tetragonal CeAu4ZnGa in P42/mmc by OFR2 (remark: doubtful: it includes the strain energy of another functional's geometry) -> relative energy vs. I-4m2 ordering 1.462 meV atom⁻¹